monoclinic scandium iridium silicide (Sc$_2$IrSi) (P2$_1$/m, no. 11) was studied in r²SCAN, where its cell volume equals 143.0 Å³ and its number of formula units Z equals 2.